First-principles data

Q: What does r2SCAN meta-GGA give for intermetallic NpGa₂ (space group P6₃/mmc, no. 194)?
A: The conventional cell volume (6 atoms) is 130.3 Å³ and the volume per atom is 21.72 Å³.

Q: What does r2SCAN+D3(BJ) give for nickel platinum selenide (NiPt₂Se₆) (space group R3̄, no. 148)?
A: The volume of the unit cell (hexagonal axes) is 534.3 Å³ and the number of atoms in the cell is 27.

Task: estimate the MACE-MPA-0+D3(BJ) (machine-learned potential) result for indium aluminum antimonide (In₄AlSb₅) (space group I4̄m2, no. 119).
Answer: volume of the unit cell (20 atoms) 668.7 Å³ and volume per atom 33.43 Å³

Task: estimate the HSE06 hybrid DFT result for copper vanadium oxide (Cu₃V₂O₈) (space group P1̄, no. 2).
Answer: unit cell volume (Z = 1) 165.7 Å³

Q: What does DFT (PBE) give for ZrTiO4 (space group P-4m2)?
A: The unit-cell volume (6 atoms) is 65.49 Å³ and the volume per atom is 10.92 Å³.

Q: What does DFT (PBE) give for Li3InN2 (space group I41/amd)?
A: The unit cell volume is 595.1 Å³ and the number of atoms in the cell is 48.

Q: What does PET-OMAD-S (machine-learned potential) give for scandium yttrium nitride (Sc₅Y₂N₇) (space group C2/m, no. 12)?
A: The unit cell volume is 337.5 Å³ and the number of atoms in the cell is 28.

Q: What does DFT (PBE) give for intermetallic Ti₂GaAl (space group P4/mmm, no. 123)?
A: The cell volume V is 64.09 Å³ and the number of formula units Z is 1.

Task: estimate the r2SCAN meta-GGA result for barium strontium lead telluride (BaSr₇Pb₂Te₁₀) (space group Amm2, no. 38).
Answer: unit cell volume 1515 Å³ and number of formula units Z 2

Q: What does r2SCAN meta-GGA give for lanthanum cobalt germanide (LaCo₅Ge₃) (space group Cmcm, no. 63)?
A: The volume of the conventional unit cell is 544.3 Å³ and the number of atoms in the cell is 36.

Q: What does r2SCAN meta-GGA give for Ag₄TeO₄S (space group P2₁3, no. 198)?
A: The conventional cell volume is 665.9 Å³, the number of atoms in the cell is 40 and the volume per atom is 16.65 Å³.

Q: What does r2SCAN meta-GGA give for potassium sodium lutetium fluoride (K₂NaLuF₆) (space group Fm3̄m, no. 225)?
A: The unit cell volume is 646.8 Å³ and the number of atoms in the cell is 40.

Q: What does PET-OMat-S (machine-learned potential) give for intermetallic Co₃Cu₃Al₂ (space group R3̄m, no. 166)?
A: The unit-cell volume (hexagonal axes, Z = 3) is 284.0 Å³.

Task: estimate the HSE06 hybrid DFT result for Cd₅S₂Se₂Te (space group R3m, no. 160).
Answer: conventional cell volume (hexagonal axes, 30 atoms) 685.0 Å³

Q: What does GFN1-xTB (tight binding) give for W (space group Pm-3n)?
A: The volume of the unit cell is 141.7 Å³ and the number of atoms in the cell is 8.

Task: estimate the r2SCAN meta-GGA result for Mn3Fe2Si3 (space group P63/mcm).
Answer: conventional cell volume (16 atoms) 194.9 Å³